Computed values

PBEsol gives Al<sub>4</sub>CuMn<sub>3</sub> [Pmmm] (ε<sub>biax</sub> = +1.2% in the (001) plane) a cell volume per atom of 12.7 Å³ per atom.